Ni₂Ag₂In₅Bi [P3m1], Pb_In defect (6-fold site), 1/15 substitution | AM05 | electronic DOS in a window of about ±0.4 eV centered on the Fermi energy: 0.441 states/eV per atom
iron(II) telluride (FeTe) [Cmme] | r2SCAN+rVV10 | monolayer thickness excluding van der Waals radii: 3.33 angstrom | strain ε of the layer when freed from the bulk: 0.0 % | interlayer d-spacing of the bulk: 6.22 angstrom | distance of closest approach between atoms of different layers: 3.99 angstrom
Cs2TlCd2Br7 [I4/mmm] | r2SCAN+rVV10 shifted to the HSE06 gap | ordinary refractive index at 589 nm: 1.97 | refractive index at 589 nm for light polarized along c: 1.98
2-manganese tetraphosphide [P1̄], n-type carriers | HSE06 + SOC | (PF/τ)_max (300 K): 22 ×10¹⁰ W/(m K² s) | (PF/τ)_max (600 K): 55 ×10¹⁰ W/(m K² s) | (PF/τ)_max (900 K): 78 ×10¹⁰ W/(m K² s)
Ag2MgSiS4 [I-4], S vacancy | r2SCAN with HSE06 band edges | zero-phonon line energy E_ZPL for capture of an electron by the defect with charge +2: 1.65 eV | relaxation energy for electron capture in charge state +2: 0.70 eV | mean phonon energy E_ph for capture of an electron by the +2 charge state: 34 meV | lower bound on the HR factor for electron capture at charge +2: 20.7 | classical barrier for nonradiative electron capture in the +2 charge state: 0.33 eV | peak emission energy E_em for electron capture at charge +2 (if radiative): 0.96 eV
Mg₂ZnGa [P4/mmm] | DFT (r2SCAN) | absolute value of the nuclear quadrupole coupling constant of zinc: 1.91 MHz | highest Zn NQR frequency: 0.572 MHz | electric field gradient (EFG) V_zz at gallium nuclei: -2.25 ×10²¹ V/m² | quadrupole asymmetry parameter for gallium: 0.00 | absolute value of the nuclear quadrupole coupling constant of gallium: 9.29 MHz | highest Ga NQR frequency: 4.65 MHz
Ca₂HfSe₄ [Pbam] | r2SCAN+rVV10 | C44: 35.2 GPa | C55: 32.1 GPa | C66: 30.4 GPa
Tl₄Se₅Te [I4/m], at 1.5 gigapascals | DFT (r2SCAN) | electronic DOS in a window of about ±0.2 eV centered on the Fermi energy: 0.504 states/eV per atom
Pt2Au3 [R-3m], -2% biaxial strain in the (0001) plane | MACE-MPA-0 (machine-learned potential) | elastic strain energy: 11.96 meV/atom | average in-plane stress (tensile positive): -6.089 GPa
GaCrO₃ (0001) surface [R3̄] | DFT (r2SCAN) | VBM depth below vacuum: 5.34 eV
La₃Ir₂Ga₃ [C2/m] | DFT (r2SCAN) | imaginary part of the interband dielectric function at 0.5 eV: 51 | imaginary part of the interband dielectric function at 0.75 eV: 43 | imaginary part of the interband dielectric function at 1 eV: 32 | imaginary part of the interband dielectric function at 1.25 eV: 27 | imaginary part of the interband dielectric function at 1.5 eV: 26 | imaginary part of the interband dielectric function at 2 eV: 20
famatinite Cu₃SbS₄, Nb in dilute solid solution | DFT (r2SCAN) (remark: it replaces Sb) | solution enthalpy at the solid solubility limit: 0.35 eV | misfit volume ΔV: -6.6 Å³ per solute atom
Hf3Zn [P4/mmm] | hybrid DFT (HSE06) | minimum optical phonon frequency ω_min at the Γ point (imaginary modes negative): 91.34 cm-1
BiNiTe [Pmn2₁] | DFT (r2SCAN) | bulk modulus: 80 GPa
CaAg₂Au₄Al [R3̄m] | DFT (r2SCAN) | hyperbolic bandwidth: 0.00 eV | average interband ε₂ between 800 and 2500 nm: 50
LiSc₂Te₃ [Immm] | r2SCAN+rVV10 | Fermi-level DOS including spin-orbit effects: 0.45 per eV per atom
Fe2Pd6Al [Fmmm] | DFT (r2SCAN) (remark: metallic, and in good metals electrons carry most of the heat) | Pugh's ratio B/G: 4.00 | speed of longitudinal sound waves: 4.77 km/s | v_t: 2.07 km/s | average speed of sound: 2.33 km/s | Debye temperature θ_D: 286 K | κ_min: 0.84 W/m-K
Bi2Ge2S5 [P-3m1] | r2SCAN+rVV10 (remark: has imaginary modes; without LO-TO splitting) | maximum zone-center phonon frequency (no LO-TO splitting): 281 cm-1
In0.5625Al0.4375As0.4375P0.5625/In0.125Al0.875As on GaAs(001) | HSE06 + SOC | ΔE_c (second layer relative to the first layer): -0.088 eV | ΔE_v (first layer relative to the second layer): 0.056 eV | calculated bandgap of the first layer: 1.901 eV | calculated bandgap of the second layer: 1.869 eV
Ba₈RhN₂ [C2/m] | r2SCAN+rVV10 | d ln μ/d ln V of the magnetic moment μ: -0.51 | bulk modulus of elasticity: 7.7 GPa
Y2Zr2O7 [Fd-3m], +1.2% uniaxial strain along [001] | hybrid DFT (HSE06) | cell volume per atom: 13.1 A^3/atom
bixbyite In2O3 [Ia-3], Mg on In's site next to W on In's site | hybrid DFT (HSE06) | complex binding energy (energy released on pairing) for Mg_In¹⁻ + W_In³⁺ -> (Mg_In–W_In)²⁺: 1.27 eV
Cr2SbTe6 [P-31m] | r2SCAN+rVV10 | electronic DOS in a window of about ±0.2 eV centered on the Fermi energy: 0.506 states/eV per atom | spin polarisation near the Fermi level: -8.83 % | highest spin magnetic moment among all atomic sites: 3.111 μ_B
KAg3ZrSe4 [P-43m], +1.6% uniaxial strain along [110] | TASK | calculated VBM–CBM gap: 2.49 eV